compound & symmetry & method & unit cell volume (Z = 4) [Å³] & volume per atom [Å³] \\
\hline
Sc$_{2}$OsIn & Fm$\bar{3}$m & DFT (LDA) & 284.8 & 17.80 \\